Within r2SCAN+rVV10 shifted to the HSE06 gap, Br4CaPb in No. 10 is found to have a refractive index extrapolated to infinite wavelength of 2.00, a high-frequency dielectric constant of 4.00, a real refractive index (589 nm) of 2.07, a birefringence in the long-wavelength limit of 0.089, a birefringence Δn at 589 nm of 0.100 and an Abbe number of 20. GdHSe in No. 187 was studied in r2SCAN shifted to the HSE06 gap, where its refractive index extrapolated to infinite wavelength equals 2.76, its high-frequency dielectric constant equals 7.59, its real refractive index (589 nm) equals 2.97, its birefringence in the long-wavelength limit equals 0.039, its birefringence Δn at 589 nm equals 0.026 and its E_onset (direct absorption, α = 1/μm) equals 2.89 eV. Experimentally, KNd(SO4)2·H2O (P21/c) has a refractive index of 1.606 (single crystal, at 488 nm, greatest principal value, 298 K). Within r2SCAN shifted to the HSE06 gap, KNd(SO4)2·H2O in P21/c is found to have a refractive index extrapolated to infinite wavelength of 1.60, a high-frequency dielectric constant of 2.57, a real refractive index (589 nm) of 1.61, a birefringence in the long-wavelength limit of 0.038, a birefringence Δn at 589 nm of 0.040 and an Abbe number of 73. F5TlZr in No. 14 was studied in r2SCAN shifted to the HSE06 gap, where its refractive index extrapolated to infinite wavelength equals 1.73, its high-frequency dielectric constant equals 2.98, its real refractive index (589 nm) equals 1.75, its birefringence in the long-wavelength limit equals 0.024, its birefringence Δn at 589 nm equals 0.024 and its Abbe number equals 42. Within r2SCAN shifted to the HSE06 gap, Cs2RbLuF6 in Fm-3m is found to have a refractive index extrapolated to infinite wavelength of 1.45, a high-frequency dielectric constant of 2.11, a real refractive index (589 nm) of 1.46, an Abbe number of 100, an E_onset (direct absorption, α = 1/μm) of 8.47 eV and a computed offset of the absorption onset above the band gap of 0.35 eV. zinc indium telluride (ZnIn2Te4) in No. 82 was studied in r2SCAN shifted to the HSE06 gap+SOC, where its refractive index extrapolated to infinite wavelength equals 2.95, its high-frequency dielectric constant equals 8.70, its real refractive index (589 nm) equals 3.50, its birefringence in the long-wavelength limit equals 0.057, its birefringence Δn at 589 nm equals 0.089 and its E_onset (direct absorption, α = 1/μm) equals 1.46 eV. Mn5FeO12 in C2/m was studied in r2SCAN+U+rVV10 shifted to the HSE06 gap, where its refractive index extrapolated to infinite wavelength equals 2.53, its high-frequency dielectric constant equals 6.40, its real refractive index (589 nm) equals 2.71, its birefringence in the long-wavelength limit equals 0.532, its birefringence Δn at 589 nm equals 0.617 and its Abbe number equals 11. Within r2SCAN+rVV10 shifted to the HSE06 gap, CsRbSiTe2Se in C2/m is found to have a refractive index extrapolated to infinite wavelength of 2.13, a high-frequency dielectric constant of 4.53, a real refractive index (589 nm) of 2.26, a birefringence in the long-wavelength limit of 0.209, a birefringence Δn at 589 nm of 0.293 and an E_onset (direct absorption, α = 1/μm) of 2.77 eV. When NaSbO3 (R-3) is measured, the refractive index is 1.75 (powder, commercial grade, about 95% pure). sodium antimonate (NaSbO3) in No. 227 was studied in r2SCAN shifted to the HSE06 gap, where its refractive index extrapolated to infinite wavelength equals 1.75, its high-frequency dielectric constant equals 3.06, its real refractive index (589 nm) equals 1.78, its Abbe number equals 35, its E_onset (direct absorption, α = 1/μm) equals 4.43 eV and its computed offset of the absorption onset above the band gap equals 0.90 eV. Within r2SCAN shifted to the HSE06 gap, O13Pb6Sb2 in No. 44 is found to have a refractive index extrapolated to infinite wavelength of 2.27, a high-frequency dielectric constant of 5.16, a real refractive index (589 nm) of 2.39, a birefringence in the long-wavelength limit of 0.017, a birefringence Δn at 589 nm of 0.022 and an E_onset (direct absorption, α = 1/μm) of 2.79 eV. BiMnO4 in No. 88 was studied in r2SCAN+U shifted to the HSE06 gap, where its refractive index extrapolated to infinite wavelength equals 2.70, its high-frequency dielectric constant equals 7.30, its real refractive index (589 nm) equals 3.20, its birefringence in the long-wavelength limit equals 0.229, its birefringence Δn at 589 nm equals 0.518 and its E_onset (direct absorption, α = 1/μm) equals 2.21 eV. Within r2SCAN shifted to the HSE06 gap, Cu12Mo3O16(SO4)5 in Pm is found to have a refractive index extrapolated to infinite wavelength of 1.96, a high-frequency dielectric constant of 3.83, a real refractive index (589 nm) of 2.03, a birefringence in the long-wavelength limit of 0.058, a birefringence Δn at 589 nm of 0.078 and an Abbe number of 17. Within r2SCAN shifted to the HSE06 gap, Cu2Se5Sr2Zr in No. 12 is found to have a refractive index extrapolated to infinite wavelength of 2.95, a high-frequency dielectric constant of 8.73, a real refractive index (589 nm) of 3.76, a birefringence in the long-wavelength limit of 0.379, a birefringence Δn at 589 nm of 1.585 and an E_onset (direct absorption, α = 1/μm) of 0.90 eV. Within r2SCAN shifted to the HSE06 gap, Cs2H4Mg in No. 62 is found to have a refractive index extrapolated to infinite wavelength of 1.67, a high-frequency dielectric constant of 2.79, a real refractive index (589 nm) of 1.71, a birefringence in the long-wavelength limit of 0.007, a birefringence Δn at 589 nm of 0.007 and an Abbe number of 23. Cs3F7Mn in No. 127 was studied in r2SCAN+U shifted to the HSE06 gap, where its refractive index extrapolated to infinite wavelength equals 1.57, its high-frequency dielectric constant equals 2.46, its real refractive index (589 nm) equals 1.59, its birefringence in the long-wavelength limit equals 0.004, its birefringence Δn at 589 nm equals 0.005 and its Abbe number equals 49. K3PoF in Pm-3m was studied in r2SCAN shifted to the HSE06 gap+SOC, where its refractive index extrapolated to infinite wavelength equals 2.02, its high-frequency dielectric constant equals 4.08, its real refractive index (589 nm) equals 2.26, its E_onset (direct absorption, α = 1/μm) equals 2.17 eV, its computed offset of the absorption onset above the band gap equals 0.03 eV and its E_onset (direct absorption, α = 10/μm) equals 3.21 eV.